formula	symmetry	system	functional	remark	result
BaYS2F	P4/mmm	electrons	r2SCAN with spin–orbit coupling	-	highest power factor over relaxation time (300 K) 3.8 ×10¹⁰ W/(m K² s); highest power factor over relaxation time (600 K) 12 ×10¹⁰ W/(m K² s); highest power factor over relaxation time (900 K) 25 ×10¹⁰ W/(m K² s)
NaAsF$_6$	Fm-3m, No. 225	hole carriers	HSE06 with spin–orbit coupling	The holes are so heavy that they may hop rather than move in bands, which the calculation assumes	highest power factor over relaxation time (300 K) 21 ×10¹⁰ W/(m K² s); highest power factor over relaxation time (600 K) 19 ×10¹⁰ W/(m K² s); highest power factor over relaxation time (900 K) 16 ×10¹⁰ W/(m K² s)
alpha-Sn	Fd-3m, No. 227	hole carriers	r2SCAN with spin–orbit coupling	The undoped crystal's own electrons and holes change the coefficient by 10 μV/K or more up to 10¹⁹ per cm³ at 300 K, up to 10²⁰ at 600 K and up to 10²⁰ at 900 K, and the second set's often at heavier doping and lower temperature too. Those values, of which some even have their sign reversed, hang on the overlap, and on giving electrons and holes the same relaxation time. r2SCAN can close a real gap. HSE06 gives these bands no gap	highest power factor over relaxation time (300 K) 4.5 ×10¹⁰ W/(m K² s); highest power factor over relaxation time (600 K) 17 ×10¹⁰ W/(m K² s); highest power factor over relaxation time (900 K) 35 ×10¹⁰ W/(m K² s)
InLaS$_3$	Pnma, No. 62	hole carriers	HSE06 with spin–orbit coupling	-	highest power factor over relaxation time (300 K) 16 ×10¹⁰ W/(m K² s); highest power factor over relaxation time (600 K) 31 ×10¹⁰ W/(m K² s); highest power factor over relaxation time (900 K) 38 ×10¹⁰ W/(m K² s)
BaLiB$_3$S$_6$	Cc, No. 9	conduction electrons	r2SCAN with spin–orbit coupling	-	highest power factor over relaxation time (300 K) 9.9 ×10¹⁰ W/(m K² s); highest power factor over relaxation time (600 K) 10 ×10¹⁰ W/(m K² s); highest power factor over relaxation time (900 K) 9.4 ×10¹⁰ W/(m K² s)
Ca$_4$GeS$_5$	I4, No. 79	conduction electrons	r2SCAN with spin–orbit coupling	-	highest power factor over relaxation time (300 K) 11 ×10¹⁰ W/(m K² s); highest power factor over relaxation time (600 K) 31 ×10¹⁰ W/(m K² s); highest power factor over relaxation time (900 K) 57 ×10¹⁰ W/(m K² s)
AgMg2GaS4	I-42m	electrons	r2SCAN with spin–orbit coupling	-	highest power factor over relaxation time (300 K) 2.0 ×10¹⁰ W/(m K² s); highest power factor over relaxation time (600 K) 5.5 ×10¹⁰ W/(m K² s); highest power factor over relaxation time (900 K) 9.7 ×10¹⁰ W/(m K² s)
Bi$_2$Ca$_2$Sr$_2$O	I4/mmm, No. 139	conduction electrons	HSE06 with spin–orbit coupling	-	highest power factor over relaxation time (with a coefficient of at least 100 microvolt per K, 900 K) 12 ×10¹⁰ W/(m K² s)
orthorhombic YF$_3$	-	conduction electrons	HSE06 with spin–orbit coupling	-	highest power factor over relaxation time (300 K) 19 ×10¹⁰ W/(m K² s); highest power factor over relaxation time (600 K) 30 ×10¹⁰ W/(m K² s); highest power factor over relaxation time (900 K) 32 ×10¹⁰ W/(m K² s)
Ca2Ge7O16	P-4b2	holes	r2SCAN with spin–orbit coupling	The holes are so heavy that they may hop rather than move in bands, which the calculation assumes	highest power factor over relaxation time (300 K) 6.0 ×10¹⁰ W/(m K² s); highest power factor over relaxation time (600 K) 9.5 ×10¹⁰ W/(m K² s); highest power factor over relaxation time (900 K) 10 ×10¹⁰ W/(m K² s)
Ti$_3$Bi$_6$TeO$_{18}$	P1, No. 1	hole carriers	r2SCAN with spin–orbit coupling	The holes are so heavy that they may hop rather than move in bands, which the calculation assumes	highest power factor over relaxation time (300 K) 10 ×10¹⁰ W/(m K² s); highest power factor over relaxation time (600 K) 12 ×10¹⁰ W/(m K² s); highest power factor over relaxation time (900 K) 13 ×10¹⁰ W/(m K² s)
AgLaBaO$_3$	P2$_1$/m, No. 11	conduction electrons	r2SCAN with spin–orbit coupling	-	highest power factor over relaxation time (300 K) 8.0 ×10¹⁰ W/(m K² s); highest power factor over relaxation time (600 K) 20 ×10¹⁰ W/(m K² s); highest power factor over relaxation time (900 K) 28 ×10¹⁰ W/(m K² s)
In$_2$GeTe$_4$	I-42m, No. 121	conduction electrons	r2SCAN with spin–orbit coupling	The undoped crystal's own electrons and holes change the coefficient by 10 μV/K or more up to 10¹⁹ per cm³ at 300 K, up to 10²⁰ at 600 K and up to 10²⁰ at 900 K, and the second set's often at heavier doping and lower temperature too. Those values hang on the gap, and on giving electrons and holes the same relaxation time. r2SCAN usually makes a gap too narrow. HSE06 gives these bands a gap of 0.29 eV	highest power factor over relaxation time (300 K) 6.1 ×10¹⁰ W/(m K² s); highest power factor over relaxation time (600 K) 19 ×10¹⁰ W/(m K² s); highest power factor over relaxation time (900 K) 32 ×10¹⁰ W/(m K² s)
Zn(NH3)2Se4	P21	electrons	r2SCAN with spin–orbit coupling	-	highest power factor over relaxation time (300 K) 11 ×10¹⁰ W/(m K² s); highest power factor over relaxation time (600 K) 23 ×10¹⁰ W/(m K² s); highest power factor over relaxation time (900 K) 38 ×10¹⁰ W/(m K² s)
Ba3Sc4O9	R-3m	holes	r2SCAN with spin–orbit coupling	-	highest power factor over relaxation time (300 K) 6.9 ×10¹⁰ W/(m K² s); highest power factor over relaxation time (600 K) 20 ×10¹⁰ W/(m K² s); highest power factor over relaxation time (900 K) 30 ×10¹⁰ W/(m K² s)
TiMg$_2$GeN$_4$	Pmn2$_1$, No. 31	hole carriers	HSE06 with spin–orbit coupling	-	highest power factor over relaxation time (with a coefficient of at least 100 microvolt per K, 300 K) 11 ×10¹⁰ W/(m K² s)
InBiTe	Pnma, No. 62	conduction electrons	HSE06 with spin–orbit coupling	-	highest power factor over relaxation time (300 K) 7.5 ×10¹⁰ W/(m K² s); highest power factor over relaxation time (600 K) 23 ×10¹⁰ W/(m K² s); highest power factor over relaxation time (900 K) 42 ×10¹⁰ W/(m K² s)
Ca$_3$AsN	Pnma, No. 62	hole carriers	HSE06 with spin–orbit coupling	-	highest power factor over relaxation time (300 K) 5.5 ×10¹⁰ W/(m K² s); highest power factor over relaxation time (600 K) 18 ×10¹⁰ W/(m K² s); highest power factor over relaxation time (900 K) 32 ×10¹⁰ W/(m K² s)
InCuP$_2$Se$_6$	P-31c, No. 163	conduction electrons	r2SCAN with spin–orbit coupling	The undoped crystal's own electrons and holes change the coefficient by 10 μV/K or more up to 10¹⁸ per cm³ at 600 K and up to 10¹⁹ at 900 K, and the second set's often at heavier doping and lower temperature too. Those values hang on the gap, and on giving electrons and holes the same relaxation time. r2SCAN usually makes a gap too narrow	highest power factor over relaxation time (with a coefficient of at least 100 microvolt per K, 300 K) 1.9 ×10¹⁰ W/(m K² s); highest power factor over relaxation time (with a coefficient of at least 100 microvolt per K, 600 K) 12 ×10¹⁰ W/(m K² s)
Bi$_3$O$_7$As	R3m, No. 160	conduction electrons	r2SCAN with spin–orbit coupling	-	highest power factor over relaxation time (300 K) 17 ×10¹⁰ W/(m K² s); highest power factor over relaxation time (600 K) 30 ×10¹⁰ W/(m K² s); highest power factor over relaxation time (900 K) 37 ×10¹⁰ W/(m K² s)
ordered LaGa$_{0.5}$Al$_{0.5}$O$_3$	C2/m, No. 12	hole carriers	HSE06 with spin–orbit coupling	-	highest power factor over relaxation time (300 K) 48 ×10¹⁰ W/(m K² s); highest power factor over relaxation time (600 K) 73 ×10¹⁰ W/(m K² s); highest power factor over relaxation time (900 K) 79 ×10¹⁰ W/(m K² s)
LiGaAs2O7	C2	electrons	r2SCAN with spin–orbit coupling	-	highest power factor over relaxation time (300 K) 2.6 ×10¹⁰ W/(m K² s); highest power factor over relaxation time (600 K) 7.1 ×10¹⁰ W/(m K² s); highest power factor over relaxation time (900 K) 13 ×10¹⁰ W/(m K² s)
YSb3S6	P21/m	holes	HSE06 with spin–orbit coupling	-	highest power factor over relaxation time (300 K) 6.2 ×10¹⁰ W/(m K² s); highest power factor over relaxation time (600 K) 10 ×10¹⁰ W/(m K² s); highest power factor over relaxation time (900 K) 14 ×10¹⁰ W/(m K² s)
MoCu$_2$Se$_4$	I-42m, No. 121	conduction electrons	HSE06 with spin–orbit coupling	-	highest power factor over relaxation time (300 K) 13 ×10¹⁰ W/(m K² s); highest power factor over relaxation time (600 K) 31 ×10¹⁰ W/(m K² s); highest power factor over relaxation time (900 K) 41 ×10¹⁰ W/(m K² s)
BiYO$_4$	P2$_1$/c, No. 14	hole carriers	r2SCAN with spin–orbit coupling	The undoped crystal's own electrons and holes change the coefficient by 10 μV/K or more up to 10¹⁸ per cm³ at 900 K, and the second set's often at heavier doping and lower temperature too. Those values hang on the gap, and on giving electrons and holes the same relaxation time. r2SCAN usually makes a gap too narrow. HSE06 gives these bands a gap of 2.29 eV; The holes are so heavy that they may hop rather than move in bands, which the calculation assumes	highest power factor over relaxation time (300 K) 10 ×10¹⁰ W/(m K² s); highest power factor over relaxation time (600 K) 16 ×10¹⁰ W/(m K² s); highest power factor over relaxation time (900 K) 18 ×10¹⁰ W/(m K² s)
rhombohedral BiBa$_2$SbO$_6$	-	conduction electrons	r2SCAN with spin–orbit coupling	-	highest power factor over relaxation time (with a coefficient of at least 100 microvolt per K, 300 K) 9.1 ×10¹⁰ W/(m K² s)
GeRuSe	Pmn2$_1$, No. 31	hole carriers	r2SCAN with spin–orbit coupling	The undoped crystal's own electrons and holes change the coefficient by 10 μV/K or more up to 10¹⁸ per cm³ at 600 K and up to 10²⁰ at 900 K, and the second set's often at heavier doping and lower temperature too. Those values, of which some even have their sign reversed, hang on the gap, and on giving electrons and holes the same relaxation time. r2SCAN usually makes a gap too narrow. HSE06 gives these bands a gap of 1.10 eV	highest power factor over relaxation time (300 K) 26 ×10¹⁰ W/(m K² s); highest power factor over relaxation time (600 K) 66 ×10¹⁰ W/(m K² s); highest power factor over relaxation time (900 K) 85 ×10¹⁰ W/(m K² s)
PtS	P4$_2$/mmc, No. 131	conduction electrons	HSE06 with spin–orbit coupling	-	highest power factor over relaxation time (300 K) 11 ×10¹⁰ W/(m K² s); highest power factor over relaxation time (600 K) 39 ×10¹⁰ W/(m K² s); highest power factor over relaxation time (900 K) 75 ×10¹⁰ W/(m K² s)
NdCuW2O8	P-1	holes	r2SCAN with spin–orbit coupling	The undoped crystal's own electrons and holes change the coefficient by 10 μV/K or more up to 10¹⁸ per cm³ at 900 K, and the second set's often at heavier doping and lower temperature too. Those values hang on the gap, and on giving electrons and holes the same relaxation time. r2SCAN usually makes a gap too narrow. In the DFT code and without spin-orbit coupling, HSE06 gives these bands a gap of 2.52 eV	highest power factor over relaxation time (300 K) 6.9 ×10¹⁰ W/(m K² s); highest power factor over relaxation time (600 K) 9.3 ×10¹⁰ W/(m K² s); highest power factor over relaxation time (900 K) 8.5 ×10¹⁰ W/(m K² s)
Zn$_2$SrP$_2$	P-3m1, No. 164	hole carriers	r2SCAN with spin–orbit coupling	The undoped crystal's own electrons and holes change the coefficient by 10 μV/K or more up to 10¹⁸ per cm³ at 900 K, and the second set's often at heavier doping and lower temperature too. Those values hang on the gap, and on giving electrons and holes the same relaxation time. r2SCAN usually makes a gap too narrow. HSE06 gives these bands a gap of 1.45 eV	highest power factor over relaxation time (300 K) 7.0 ×10¹⁰ W/(m K² s); highest power factor over relaxation time (600 K) 24 ×10¹⁰ W/(m K² s); highest power factor over relaxation time (900 K) 45 ×10¹⁰ W/(m K² s)
AuScSi	P-6m2, No. 187	hole carriers	r2SCAN with spin–orbit coupling	The undoped crystal's own electrons and holes change the coefficient by 10 μV/K or more up to 10²⁰ per cm³ at 300 K, up to 10²⁰ at 600 K and up to 10²⁰ at 900 K, and the second set's often at heavier doping and lower temperature too. Those values, of which some even have their sign reversed, hang on the overlap, and on giving electrons and holes the same relaxation time. r2SCAN can close a real gap. HSE06 gives these bands no gap	highest power factor over relaxation time (300 K) 1.2 ×10¹⁰ W/(m K² s); highest power factor over relaxation time (600 K) 3.2 ×10¹⁰ W/(m K² s); highest power factor over relaxation time (900 K) 4.5 ×10¹⁰ W/(m K² s)
SrBa$_2$O$_3$	P-3m1, No. 164	hole carriers	HSE06 with spin–orbit coupling	-	highest power factor over relaxation time (300 K) 28 ×10¹⁰ W/(m K² s); highest power factor over relaxation time (600 K) 48 ×10¹⁰ W/(m K² s); highest power factor over relaxation time (900 K) 58 ×10¹⁰ W/(m K² s)